DFT results

formula	symmetry	method	result
Ta2NbWO8	Imm2, No. 44	PBEsol	conventional cell volume (24 atoms) 276.3 Å³
FeCu2Au	R-3m	PBEsol	unit cell volume (hexagonal axes) 157.8 Å³; number of formula units Z 3